Calculated properties

compound	symmetry	method	result
In2Ga2P3As	R3m	MS0	unit cell volume (hexagonal axes, 24 atoms) 571.8 Å³
CuS	R3m	MACE-MPA-0 (machine-learned potential)	conventional cell volume (hexagonal axes, 30 atoms) 542.8 Å³
Sr12Ag2AlIn	Cmmm	MACE-MPA-0 (machine-learned potential)	conventional cell volume 1374 Å³; number of formula units Z 2
K3Na3(BO3)2	R-3c	r2SCAN0	unit cell volume (hexagonal axes) 1217 Å³; number of formula units Z 6